First-principles data

Task: estimate the r2SCAN result for SrCa3Pt (Cmmm).
Answer: unit cell volume (Z = 4) 706.6 Å³ and volume per atom 35.33 Å³